{"formula": "Ba₃OSe₂", "sg": "P-3m1, trigonal", "xc": "DFT (r2SCAN)", "volume of the unit cell (Z = 1) [Å³]": 184.3, "volume per atom [Å³]": 30.71}
{"formula": "cubic SnSrO₃", "xc": "rigid-ion Morse (force field)", "volume of the unit cell [Å³]": 67.32, "number of formula units Z": 1}